Simulation summary

compound; symmetry; system; theory; remark; result
Sr2MgUS5; Cmc21; -; r2SCAN shifted to the HSE06 gap; -; "calculated onset above band gap 0.12 eV; onset of direct absorption at 10 per μm 2.96 eV; direct absorption at 589 nm 0.00 per μm; efficiency of an ideal solar cell 0.5 μm thick by direct absorption 12.8 %"
La4As3; I-43d, No. 220; -; r2SCAN+rVV10; -; "elongation of the equilibrium shape 1; flatness of the equilibrium shape 1; mean surface energy of the equilibrium shape 1.10 J/m²; formation energy of a 5 nm particle -1.316 eV per atom; sphericity of the equilibrium shape 0.97; share of the equilibrium shape on {100} 11.9 %"
ReMoS4; Amm2, No. 38; -; optB88-vdW; -; volume 18 Å³ per atom
LaVO4; I41/a, No. 88; -; r²SCAN; -; elastic constant (C16) -23.4 GPa
MnGaF5; C2/c, No. 15; -; HSE06; -; calculated band gap 4.9 eV
V13Al3; Amm2; -; r²SCAN; -; "plasma frequency 2.75 eV; rms Fermi velocity 2.06 ×10⁵ m/s; resistivity times mean free path 14.3 ×10⁻¹⁶ Ω m²; lowest plasma frequency 2.21 eV; highest plasma frequency 3.43 eV; resistivity times mean free path along best axis 9.68 ×10⁻¹⁶ Ω m²"
Mn2Fe4CoPd5; Pmm2, No. 25; -; GGA-PBEsol; not the ground state; magnetic moment 1.9 μB per atom
KNa2AuO2; Pnnm, No. 58; n-type conduction; HSE06 with spin–orbit coupling; -; "Seebeck coefficient at 300 K (doping 1e+18 per cm³) -629 μV/K; Seebeck coefficient at 300 K (doping 1e+19 per cm³) -432 μV/K; Seebeck coefficient at 300 K (doping 1e+20 per cm³) -242 μV/K; Seebeck coefficient at 300 K (doping 1e+21 per cm³) -84 μV/K"